Computed values

formula; symmetry; theory; remark; result; expt.
Y3Pd; Pnma; r2SCAN; -; density ρ 5.48 g/cc; -
amorphous zirconium silicon titanium aluminum oxide (Si/(Zr+Si+Ti+Al) = 0.13, Ti/(Zr+Si+Ti+Al) = 0.1, Al/(Zr+Si+Ti+Al) = 0.05); -; r2SCAN+rVV10; a learned potential made the glass; "density ρ 4.895 g/cc; E-modulus 125.929 GPa; average coordination number of the cations 6.035; average bond length d_avg 2.064 Å; per-atom formation energy -3.498 eV per atom"; -
BaFeTe3; Cmcm; r2SCAN; -; "density ρ 5.38 g/cc; formation energy ΔE_cp relative to the most competing phases 72 meV atom⁻¹; cohesive energy E_c 3.54 eV per atom; DOS at E_F 0.24 per eV per atom"; -
Li2FeF4; I4/mmm; r2SCAN+U; -; "density ρ 2.79 g/cc; formation energy ΔE_cp relative to the most competing phases 245 meV atom⁻¹"; -
Cu2InMoO4; R-3m; r2SCAN+U; -; "density ρ 6.23 g/cc; formation energy ΔE_cp relative to the most competing phases 68 meV atom⁻¹"; -
TaW2N5; Cmcm; r2SCAN; -; "density ρ 10.64 g/cc; formation energy ΔE_cp relative to the most competing phases 366 meV atom⁻¹; cohesive energy E_c 6.39 eV per atom; DOS at E_F 0.09 per eV per atom"; -
a-S-As-Ag (37 at.% As and 5 at.% Ag, balance S); -; r2SCAN+rVV10; a learned potential made the glass; density ρ 3.43 g/cc; -
Sm-type thulium; -; rev-vdW-DF2; -; "density ρ 9.71 g/cc; formation energy ΔE_cp relative to the most competing phases 0 meV atom⁻¹; DOS at E_F 1.28 per eV per atom"; Tm (P63/mmc): density 9.321 g/cm³ (293 K, printed as relative density)
Ga15Sn8IrO32; P1; r2SCAN; -; "density ρ 5.37 g/cc; formation energy ΔE_cp relative to the most competing phases 175 meV atom⁻¹; cohesive energy E_c 4.69 eV per atom"; -
MnVS3; P2_1/m; r2SCAN; elastically unstable; density ρ 3.82 g/cc; -
CrSeI; Pmmn; r2SCAN+rVV10; -; "density ρ 5.21 g/cc; formation energy ΔE_cp relative to the most competing phases 5 meV atom⁻¹; cohesive energy E_c 3.38 eV per atom"; -
Cu2GaAlS4; I-42m; PBEsol; -; "density ρ 4.03 g/cc; formation energy ΔE_cp relative to the most competing phases 11 meV atom⁻¹"; -
Au2In2Te3S; C2; PBEsol; -; "density ρ 7.297 g/cc; mean nearest-neighbor separation 2.550 Å; unit-cell parameter a 13.54 Å; unit-cell edge length b 6.188 Å; unit-cell parameter c 6.254 Å; β angle of the conventional unit cell 115.6 deg"; -
CdLi2SiTe4; I-42m; PBEsol; -; "density ρ 4.642 g/cc; mean nearest-neighbor separation 2.605 Å; unit-cell parameter a 6.150 Å; unit-cell parameter c 12.58 Å; mean bond length between the Cd site and its 4 nearest neighbours 2.832 Å"; -
NH4Ga(NH3)F4; C2/m; r2SCAN+rVV10; -; density ρ 2.75 g/cc; -
FeRhBe2; Fm-3m; PBEsol; -; "density ρ 7.48 g/cc; formation energy ΔE_cp relative to the most competing phases 84 meV atom⁻¹; DOS at E_F 1.34 per eV per atom"; -